Calculations on Sr3Ga3Ge2NbO14 (#150) with r2SCAN yield an energy above the convex hull of 0.0 meV atom⁻¹, a cohesive energy of the solid of 5.51 eV per atom and a crystallographic density Dx of 4.97 g/cm^3. With r2SCAN+rVV10, we obtain for TcBr3Cl (#9) an energy above the convex hull of 5 meV atom⁻¹, a cohesive energy of the solid of 3.16 eV per atom and a crystallographic density Dx of 4.44 g/cm^3.